BiCl6KTl2 (R3, No. 146)
functional: r2SCAN+rVV10 shifted to the HSE06 gap
refractive index at long wavelengths: 1.92
electronic permittivity: 3.67
refractive index at 589 nm: 1.97
birefringence at long wavelengths: 0.030
birefringence at 589 nm: 0.033
Abbe number: 22